According to r2SCAN meta-GGA, ZrNiAl (Pnma, #62) has an absorption of a small sphere in water (400 to 700 nm) of 17 μm²/μm³ and an absorption of a small sphere in water (700 to 1350 nm) of 5.7 μm²/μm³.